Calculated properties

When CsCoInF6 in Imma is calculated with r2SCAN+U, the unit cell volume is 627.5 Å³ and the number of atoms in the cell is 36.

When NiCo₃Si₈ in Pm3̄m is calculated with GGA-PBEsol, the unit cell volume is 150.8 Å³, the number of formula units Z is 1 and the volume per atom is 12.57 Å³.

We ran MACE-MPA-0 (machine-learned potential) on Sr2TiSnO6 in I4/m and found that its unit cell volume is 258.4 Å³ and its number of formula units Z is 2.

When Hg₃Ba₃Sb₄ in I4̄3d is calculated with r²SCAN, the unit cell volume (Z = 4) is 1301 Å³ and the volume per atom is 32.53 Å³.

We ran GGA-PBEsol on ZrSi₂GeO₈ in P1̄ and found that its unit cell volume (12 atoms) is 112.3 Å³ and its volume per atom is 9.354 Å³.

When SnPbSr₂O₆ in Fm3̄m is calculated with r²SCAN, the unit cell volume is 571.5 Å³ and the number of atoms in the cell is 40.

When Mg2HfTi2CN4 in R3m is calculated with r²SCAN, the unit cell volume (hexagonal axes) is 312.6 Å³ and the number of atoms in the cell is 30.

When C₂GeSi₅ in Pmm2 is calculated with rev-vdW-DF2, the unit cell volume is 123.2 Å³ and the number of formula units Z is 1.